Simulation summary

At the DFT (r2SCAN) level, full-Heusler AlMnCo2 shows a heat capacity Cp at 300 K of 91.2 J/(mol K), a specific heat (300 K) of 0.456 kJ/(kg K) and a Cel of 1.6 J/(mol K). According to DFT (r2SCAN), Ti2Mn [Cmcm] has an E above hull of 19 meV/atom, an E_coh of 4.26 eV per atom, a N(EF) of 0.77 per eV per atom, a bare electronic specific heat coefficient γ of 5.46 mJ/(mol K²) and a density of 5.73 g cm⁻³. According to DFT (r2SCAN), AlPdSrGe2 [I-4m2] has an E above hull of 89 meV/atom, an E_coh of 4.07 eV per atom, a N(EF) of 0.23 per eV per atom, a bare electronic specific heat coefficient γ of 2.70 mJ/(mol K²) and a density of 6.12 g cm⁻³. At the r²SCAN+U level, V2Sr3O6 [P-1] shows a Cv (T = 50 K) of 35 J/(mol K), a Cv (T = 100 K) of 101 J/(mol K), a Cv (T = 200 K) of 187 J/(mol K), a Cv (T = 298 K) of 226 J/(mol K), a Cv (T = 600 K) of 261 J/(mol K) and a Cv (T = 1000 K) of 270 J/(mol K). According to PBEsol+DMFT, GaCoTi2 [P4/mmm] has a Sommerfeld coefficient γ of 15.316 mJ/(mol K²). According to DFT (r2SCAN), amorphous Ni82P13Al5 (remark: a learned potential made the glass) has a vibrational contribution to the entropy at 300 K of 3.49 k_B per atom and an E_ZPE of 39.3 meV/atom. At the r²SCAN, harmonic level, GaCaC3 [R-3m] shows an ω_upper/ω_lower of the lowest phonon gap (r2SCAN, 1 if none) of 1, an E_ZPE (r2SCAN) of 109.1 meV/atom and a lattice vibrational entropy (r2SCAN, T = 298 K) of 86.0 J/(mol K). According to DFT (r2SCAN), GaZn2Ru [P21/m] has an E above hull of 48 meV/atom, an E_coh of 3.24 eV per atom, a N(EF) of 0.26 per eV per atom, a bare electronic specific heat coefficient γ of 2.40 mJ/(mol K²) and a density of 9.06 g cm⁻³. According to r²SCAN+rVV10, BaSr5Te6 [C2/m] has a Cv (T = 50 K) of 168 J/(mol K), a Cv (T = 100 K) of 254 J/(mol K), a Cv (T = 200 K) of 287 J/(mol K), a Cv (T = 298 K) of 294 J/(mol K), a Cv (T = 600 K) of 298 J/(mol K) and a Cv (T = 1000 K) of 299 J/(mol K). According to DFT (r2SCAN), TaTi2Zr3N6 [C2/m] has an E above hull of 82 meV/atom, an E_coh of 7.03 eV per atom, a N(EF) of 0.40 per eV per atom, a bare electronic specific heat coefficient γ of 11.3 mJ/(mol K²), a density of 8.02 g cm⁻³ and a heat of formation with spin-orbit effects included of -1.767 eV per atom. At the DFT (r2SCAN) level, AlIn3La3Ge2 [P-62m] shows an E above hull of 75 meV/atom, an E_coh of 4.05 eV per atom, a N(EF) of 0.38 per eV per atom, a bare electronic specific heat coefficient γ of 8.01 mJ/(mol K²) and a density of 6.76 g cm⁻³. At the PBEsol+DMFT level, Ag3Ti2 [I4/mmm] (at 10 GPa) shows a Sommerfeld coefficient γ of 22.730 mJ/(mol K²). At the PBEsol+DMFT level, GaZnRuIr [F-43m] (-2% biaxial strain in the (110) plane) shows a Sommerfeld coefficient γ of 10.536 mJ/(mol K²). At the DFT (r2SCAN) level, Al2Ni6Er3 [Im-3m] shows an E above hull of 0.0 meV/atom, a N(EF) of 0.51 per eV per atom, a bare electronic specific heat coefficient γ of 13.2 mJ/(mol K²) and a density of 8.85 g cm⁻³. At the DFT (r2SCAN) level, Ga8Ag2Ir [C2/m] shows an E above hull of 64 meV/atom, an E_coh of 3.33 eV per atom, a N(EF) of 0.24 per eV per atom, a bare electronic specific heat coefficient γ of 6.2 mJ/(mol K²), a density of 8.23 g cm⁻³ and a heat of formation with spin-orbit effects included of -0.097 eV per atom. At the DFT (r2SCAN) level, Ni2MgSi [Pnma] shows an E above hull of 88 meV/atom, an E_coh of 4.34 eV per atom, a N(EF) of 0.37 per eV per atom, a bare electronic specific heat coefficient γ of 3.48 mJ/(mol K²) and a density of 5.39 g cm⁻³. According to DFT (r2SCAN), Sn2Ag2Sc2La [R-3m] has an E above hull of 87 meV/atom, an E_coh of 4.02 eV per atom, a N(EF) of 0.58 per eV per atom, a bare electronic specific heat coefficient γ of 9.52 mJ/(mol K²), a density of 6.74 g cm⁻³ and a heat of formation with spin-orbit effects included of -0.554 eV per atom. According to DFT (r2SCAN), HfZrO4 (HZO) [I41md] has a Cv (T = 50 K) of 16.8 J/(mol K), a Cv (T = 100 K) of 46.8 J/(mol K), a Cv (T = 200 K) of 91.8 J/(mol K), a Cv (T = 298 K) of 115.8 J/(mol K), a Cv (T = 600 K) of 139.2 J/(mol K) and a Cv (T = 1000 K) of 145.8 J/(mol K). According to harmonic phonons (r²SCAN+U, with PBEsol+U's Born charges), BiFeB2O6 [R-3] has an upper limit over lower limit of the lowest-frequency gap in the r2SCAN+U phonon spectrum (set to 1 without a gap) of 1.28, a phonon zero-point energy EZP from r2SCAN with a Hubbard U correction of 92.6 meV/atom, a r2SCAN+U vibrational entropy S_vib at 298 K of 173 J/(mol K) and a CV at 298 K (harmonic, r²SCAN+U) of 163 J/(mol K). At the DFT (r2SCAN) level, Ga2CuPt4Mn [P4/mmm] shows an E above hull of 53 meV/atom, an E_coh of 5.01 eV per atom, a N(EF) of 0.31 per eV per atom, a bare electronic specific heat coefficient γ of 5.76 mJ/(mol K²), a density of 15 g cm⁻³ and a heat of formation with spin-orbit effects included of -0.542 eV per atom. At the DFT (r2SCAN) level, ZnGaAlSe4 [I-4] shows a Cv (T = 50 K) of 53.2 J/(mol K), a Cv (T = 100 K) of 106.4 J/(mol K), a Cv (T = 200 K) of 149.1 J/(mol K), a Cv (T = 298 K) of 161.7 J/(mol K), a Cv (T = 600 K) of 171.5 J/(mol K) and a Cv (T = 1000 K) of 173.6 J/(mol K). At the DFT (r2SCAN) level, double perovskite IrMgLa2O6 shows a Cv (T = 50 K) of 36 J/(mol K), a Cv (T = 100 K) of 89 J/(mol K), a Cv (T = 200 K) of 163 J/(mol K), a Cv (T = 298 K) of 200 J/(mol K), a Cv (T = 600 K) of 235 J/(mol K) and a Cv (T = 1000 K) of 244 J/(mol K). According to DFT (r2SCAN), Au2ScYGe2 [P3m1] has an E above hull of 3 meV/atom, an E_coh of 4.64 eV per atom, a N(EF) of 0.14 per eV per atom, a bare electronic specific heat coefficient γ of 1.98 mJ/(mol K²), a density of 9.42 g cm⁻³ and a heat of formation with spin-orbit effects included of -0.873 eV per atom. According to r²SCAN+rVV10, SnBa2Te3 [P-3m1] has a Cv (T = 50 K) of 99.6 J/(mol K), a Cv (T = 100 K) of 133.8 J/(mol K), a Cv (T = 200 K) of 145.2 J/(mol K), a Cv (T = 298 K) of 147.6 J/(mol K), a Cv (T = 600 K) of 149.4 J/(mol K) and a Cv (T = 1000 K) of 149.4 J/(mol K).